Calculated properties

We ran r2SCAN+rVV10 and r2SCAN on MgGa₂TeSe₃ (space group P1, No. 1) and found that its Froehlich coupling parameter of the electron polaron is 0.470, its e⁻ polaron binding energy is 15 meV, its conduction-band polaron mass is 0.23 mₑ, its hole polaron coupling constant (Froehlich alpha) is 0.997, its Eb (hole polaron) is 31 meV and its mean longitudinal optical phonon energy is 31 meV.

We ran r2SCAN with HSE06's shift on a-Se-Ge-Sb-S (24 at.% Ge, 19 at.% Sb and 13 at.% S, balance Se) (remark: a learned potential made the glass) and found that its refractive index (1550 nm) is 2.969.

We ran HSE06 on BaPbSe₂ (space group C2/c, No. 15) and found that its calculated Eg is 2.25 eV.

We ran HSE06 on AgBi₂F₁₂ (space group P1̄, No. 2) and found that its calculated Eg is 2.86 eV.

When RbBe₂F₅ (space group C2, No. 5) is calculated with r²SCAN (remark: signs depend on the cell's orientation), the piezoelectric tensor component e14 is -0.03 C/m², the piezoelectric tensor component e16 is 0.09 C/m², the piezoelectric tensor component e21 is 0.05 C/m², the piezoelectric tensor component e22 is 0.13 C/m², the piezoelectric tensor component e23 is 0.04 C/m² and the piezoelectric tensor component e25 is -0.06 C/m².

When SrCu₂Ga₃ (space group Cmcm, No. 63) is calculated with r2SCAN+rVV10, the net magnetic moment μ is 0.00 μB/atom.

We ran HSE12s on InAlPSb (space group P2₁/m, No. 11) and found that its calculated Eg is 0.00 eV.

We ran HSE06 on C17H12Cl2FeO (space group P-1) and found that its calculated Eg^dir is 3.31 eV and its calculated electronic band gap Eg with SOC included is 3.28 eV.

We ran r2SCAN with HSE06 band edges on interstitial Ag in AgNb₃O₈ (space group Ibam, No. 72) (in equilibrium with the phases into which the crystal would decompose) (remark: further charges may be stable) and found that its E_f(q = +3, EF = E_VBM) is -0.21 eV, its E_f(q = +2, EF = E_VBM) is 0.58 eV and its E_f(q = +1, EF = E_VBM) is 0.26 eV.

When Ti₂NiSi (space group P4/mmm, No. 123) (on the lattice of V2NiSi) is calculated with PBEsol, the net magnetic moment μ is 0.00 μB/atom.

When BaBSe₃ (space group C2/m, No. 12) is calculated with r2SCAN+rVV10, the bandwidth of hyperbolic dispersion is 2.17 eV and the ⟨ε2^inter⟩ (800–2500 nm) is 0.31.

When BaCa₂MgAg₄ (space group R3̄m, No. 166) is calculated with r²SCAN, the DOS at the Fermi level is 0.57 per eV per atom.